Q: What does MACE-MPA-0 (machine-learned potential) give for lithium aluminum selenide (I-42d, no. 122)?
A: The volume is 23.7 Å³ per atom.